{"compound": "MgTiRhAl", "space_group": "F-43m", "method": "DFT (LDA)", "minimum optical phonon frequency ω_min at the Γ point (imaginary modes negative) [cm^-1]": 186.8, "average high-frequency dielectric constant": 23.46, "n_avg (long-wavelength limit, mean over directions)": 4.843, "optical anisotropy Δn (n_e − n_o)": 0.000}
{"compound": "Y2CuGa", "space_group": "P4/mmm", "method": "MACE-MPA-0 (machine-learned potential)", "minimum optical phonon frequency ω_min at the Γ point (imaginary modes negative) [cm^-1]": 96.52}
{"compound": "LiK2BiBr6", "space_group": "R3", "method": "DFT-r2SCAN", "minimum optical phonon frequency ω_min at the Γ point (imaginary modes negative) [cm^-1]": 27.98, "average high-frequency dielectric constant": 3.454, "n_avg (long-wavelength limit, mean over directions)": 1.859, "optical anisotropy Δn (n_e − n_o)": 0.006}
{"compound": "La2FeAlO6", "space_group": "I4/m", "system": "+1.5% biaxial strain in the (001) plane", "method": "DFT-PBEsol", "remark": "not the ground state", "minimum optical phonon frequency ω_min at the Γ point (imaginary modes negative) [cm^-1]": -92.89}
{"compound": "TiV2Sn", "space_group": "Ama2", "method": "DFT-PBEsol", "minimum optical phonon frequency ω_min at the Γ point (imaginary modes negative) [cm^-1]": 71.79}
{"compound": "HfAlC2", "space_group": "P4/mmm", "system": "uniaxial [001] strain of -2.4%", "method": "DFT-PBEsol", "minimum optical phonon frequency ω_min at the Γ point (imaginary modes negative) [cm^-1]": 188.9}
{"compound": "Ga2AlBN4", "space_group": "R3m", "method": "PET-OMAD-S (machine-learned potential)", "minimum optical phonon frequency ω_min at the Γ point (imaginary modes negative) [cm^-1]": 103.2}
{"compound": "LiPd2In", "space_group": "Fm-3m", "method": "optB88-vdW", "minimum optical phonon frequency ω_min at the Γ point (imaginary modes negative) [cm^-1]": 115.2}
{"compound": "LaFe2C2", "space_group": "I4/mmm", "system": "biaxially strained by +3% in the (001) plane", "method": "DFT-HSE06", "minimum optical phonon frequency ω_min at the Γ point (imaginary modes negative) [cm^-1]": 107.7}
{"compound": "LaAuO3", "space_group": "Ama2", "method": "DFT-r2SCAN", "minimum optical phonon frequency ω_min at the Γ point (imaginary modes negative) [cm^-1]": 93.72}
{"compound": "SeO2", "space_group": "C2/c", "method": "r2SCAN+D3(BJ)", "remark": "doubtful: it relaxed to a cell whose proportions differ from the given one's by over 8%", "minimum optical phonon frequency ω_min at the Γ point (imaginary modes negative) [cm^-1]": 113.1}
{"compound": "NiRu3Cu8", "space_group": "P-3m1", "method": "DFT-r2SCAN", "minimum optical phonon frequency ω_min at the Γ point (imaginary modes negative) [cm^-1]": 102.0}
{"compound": "AuInSe2", "space_group": "C2", "method": "DFT-PBEsol", "minimum optical phonon frequency ω_min at the Γ point (imaginary modes negative) [cm^-1]": 44.03}
{"compound": "MgCu2S2", "space_group": "R-3m", "method": "DFT-r2SCAN", "minimum optical phonon frequency ω_min at the Γ point (imaginary modes negative) [cm^-1]": 57.12}
{"compound": "Ga3Al2N4P", "space_group": "R3m", "system": "biaxially strained by -0.5% in the (10-10) plane", "method": "PET-OMAD-S (machine-learned potential)", "minimum optical phonon frequency ω_min at the Γ point (imaginary modes negative) [cm^-1]": 70.29}
{"compound": "TiNBr", "space_group": "R-3m", "method": "DFT (LDA)", "minimum optical phonon frequency ω_min at the Γ point (imaginary modes negative) [cm^-1]": 86.01}